{"compound": "intermetallic MnRhCu₂", "space_group": "P4/mmm", "method": "r²SCAN", "interband ε2 (0.5 eV)": 62, "interband ε2 (0.75 eV)": 34, "interband ε2 (1 eV)": 33, "interband ε2 (1.25 eV)": 26, "interband ε2 (1.5 eV)": 33, "interband ε2 (2 eV)": 31}
{"compound": "La₃AmZr₄O₁₄ (lanthanum americium zirconium oxide)", "space_group": "R-3m", "method": "r²SCAN", "mean Bader basin volume (La) [Å³]": 18.2, "mean Bader basin volume (Am) [Å³]": 17.9, "mean Bader basin volume (Zr) [Å³]": 10.2, "mean Bader basin volume (O) [Å³]": 14.3}
{"compound": "γ-MoC", "method": "r²SCAN", "bulk modulus [GPa]": 364}
{"compound": "MgZnCl4", "space_group": "I41cd", "method": "r²SCAN", "magnetic moment [μB per atom]": 0.00}
{"compound": "BaAuInGe2", "space_group": "I4mm", "method": "r²SCAN", "width of hyperbolic range [eV]": 0.51, "mean interband ε2 from 800 to 2500 nm": 28}
{"compound": "intermetallic SnNi₅", "space_group": "P-62m", "method": "HSE06", "remark": "doubtful: the cell isn't fully relaxed", "formation energy [eV per atom]": -0.13}
{"compound": "Fr₂LiPmI₆ (francium lithium promethium iodide)", "space_group": "Fm-3m", "method": "r²SCAN+rVV10", "volume [Å³ per atom]": 43.3}
{"compound": "Mg4HgS5", "space_group": "R3m", "system": "Hg vacancy", "method": "r²SCAN with HSE06 band edges", "remark": "further charges may be stable", "transition level above valence band (+2/0) [eV]": 0.35, "transition level below conduction band (+2/0) [eV]": 1.93, "transition level above valence band (-1/-2) [eV]": 1.28, "transition level below conduction band (-1/-2) [eV]": 1.00}
{"compound": "Ta₂NiSi₂ (tantalum nickel silicide)", "space_group": "C2/m", "method": "r²SCAN", "elastic constant (C44) [GPa]": 141, "elastic constant (C55) [GPa]": 124, "elastic constant (C66) [GPa]": 136, "elastic constant (C15) [GPa]": 16.8, "elastic constant (C25) [GPa]": -5.2, "elastic constant (C35) [GPa]": -1.6}
{"compound": "YAgOSe", "space_group": "R-3m", "method": "TASK", "electron effective mass [electron masses]": 0.49}
{"compound": "GaAlP2", "space_group": "I-42d", "system": "Al migration by the interstitial mechanism, charge: 3, path: the easiest", "method": "r²SCAN on a learned potential's paths", "migration barrier [eV]": 1.29}
{"compound": "Cu₂CdSnTe₂Se₂", "space_group": "Fmm2", "method": "r²SCAN+rVV10", "mean phonon frequency [cm-1]": 124, "Debye temperature of the mean phonon frequency [K]": 237, "zero point energy [meV/atom]": 23.0, "isochoric specific heat at 298 K [J/(g K)]": 0.250}
{"compound": "CClN", "space_group": "R3m", "method": "r²SCAN+D4", "theoretical band gap [eV]": 6.19}
{"compound": "AgCu2PS4", "space_group": "I-42m", "system": "electrons", "method": "HSE06+SOC", "Seebeck coefficient at 600 K (doping 1e+18 per cm³) [μV/K]": -509, "Seebeck coefficient at 600 K (doping 1e+19 per cm³) [μV/K]": -324, "Seebeck coefficient at 600 K (doping 1e+20 per cm³) [μV/K]": -197, "Seebeck coefficient at 600 K (doping 1e+21 per cm³) [μV/K]": -106}
{"compound": "AgSb15Si16Te48", "space_group": "R3", "method": "r²SCAN+rVV10", "magnetic moment [μB per atom]": 0.00}
{"compound": "intermetallic Hf₃CuAu₂Zn₃", "space_group": "P-62m", "method": "r²SCAN", "electrons per atom (filled shells, Zn 3d)": 9.9, "band centre from the Fermi level (filled shells, Zn 3d) [eV]": -7.36}
{"compound": "Sr2GeSbTe5", "space_group": "Cmc21", "method": "r²SCAN+rVV10", "electrons per atom (filled shells, Ge 4s)": 1.6, "band centre from the Fermi level (filled shells, Ge 4s) [eV]": -8.86, "electrons per atom (filled shells, Ge 4p)": 2.4, "electrons per atom (filled shells, Sb 5s)": 1.9, "band centre from the Fermi level (filled shells, Sb 5s) [eV]": -9.35, "electrons per atom (filled shells, Sb 5p)": 2.7}
{"compound": "Ag₂GaBSe₄", "space_group": "I-4", "method": "r²SCAN", "largest Pockels coefficient [pm/V]": 4.37, "largest n3r [pm/V]": 97.7, "largest n3r over the permittivity along the field [pm/V]": 9.06}
{"compound": "Mn₃IrGe (manganese iridium germanide)", "space_group": "P2₁3", "method": "r²SCAN", "states at Fermi level with spin-orbit coupling [per eV per atom]": 0.45}
{"compound": "Ti8FeAu3", "space_group": "P4/mmm", "method": "r²SCAN", "nearest neighbours (Ti–Fe) [Å]": 2.57, "nearest neighbours (Ti–Ti) [Å]": 2.81, "nearest neighbours (Ti–Au) [Å]": 2.84}
{"compound": "TiO₂(101) (I4₁/amd)/ε-GaSe(0001) interface", "method": "r²SCAN+rVV10 with HSE06 band edges", "valence offset (film less substrate) [eV]": -2.91, "conduction offset (film less substrate) [eV]": -1.10}
{"compound": "LaNiGe (lanthanum nickel germanide)", "space_group": "I4₁md", "method": "r²SCAN", "density of states within about 0.2 eV of the Fermi level [states/eV per atom]": 0.720, "Drude plasma energy (mean over directions) [eV]": 2.705, "Drude plasma energy (in the basal plane) [eV]": 2.906, "Drude plasma energy (along c) [eV]": 2.250, "resistivity times mean free path, ρλ (mean over directions) [10⁻¹⁶ Ω m²]": 22.56, "resistivity times mean free path, ρλ (in the basal plane) [10⁻¹⁶ Ω m²]": 19.01}
{"compound": "CuCoCrO₄ (copper cobalt chromium oxide)", "space_group": "P4₁22", "method": "HSE06", "sizes of the largest moments within atomic spheres (Cr) [μB]": 2.43, "sizes of the largest moments within atomic spheres (Cu) [μB]": 0.74}
{"compound": "intermetallic Zr₃NiCu₂", "space_group": "Cmmm", "method": "r²SCAN", "resistivity times mean free path along worst axis [×10⁻¹⁶ Ω m²]": 18.7}
{"compound": "PuBr3-type NdBr₃", "system": "300 K", "method": "r²SCAN+rVV10", "frequency below which heat is carried (50%) [cm-1]": 41, "frequency below which heat is carried (90%) [cm-1]": 113}
{"compound": "intermetallic MnRu₆Ga₅", "space_group": "Cmmm", "method": "r²SCAN", "bulk modulus [GPa]": 224}
{"compound": "Nb₂SeS₃", "space_group": "P3m1", "method": "r²SCAN+rVV10", "field gradient Vzz (Se) [×10²¹ V/m²]": -7.57, "field gradient's asymmetry (Se)": 0.00}
{"compound": "CaMg3(CO3)4", "space_group": "R32", "system": "O vacancy, site 18f at 0.01 0.21 0.18", "method": "HSE06", "transition level above valence band (+2/0) [eV]": 2.71, "transition level below conduction band (+2/0) [eV]": 4.33, "transition level above valence band (0/-1) [eV]": 5.95, "transition level below conduction band (0/-1) [eV]": 1.08, "transition level above valence band (-1/-2) [eV]": 6.69, "transition level below conduction band (-1/-2) [eV]": 0.35}
{"compound": "AgCoInF₆ (silver cobalt indium fluoride)", "space_group": "P-31c", "method": "r²SCAN+U", "mean on site force constant (Ag) [N/m]": 53, "mean on site force constant (Co) [N/m]": 205, "mean on site force constant (In) [N/m]": 340, "mean on site force constant (F) [N/m]": 107}
{"compound": "P4/mmm Ba2Nb5O9(001) on P-3m1 CaZn2P2(0001)", "method": "r²SCAN+rVV10", "remark": "this method failed a lab check: work of separation", "work of separation [J/m²]": 0.82}
{"compound": "GeAsP", "space_group": "C2", "method": "r²SCAN+rVV10", "exfoliation energy [meV/Å²]": 16.9, "exfoliation energy [meV/atom]": 72, "exfoliation energy from a better stacking [meV/Å²]": 24.0, "layer ionisation energy [eV]": 5.76}
{"compound": "K₂N₂SO₅", "space_group": "Pnma", "method": "r²SCAN", "bulk over shear modulus": 1.84, "longitudinal sound speed [km/s]": 4.58, "transverse sound speed [km/s]": 2.57, "mean sound speed [km/s]": 2.86, "Debye temperature [K]": 353, "minimum lattice thermal conductivity [W/(m K)]": 0.93}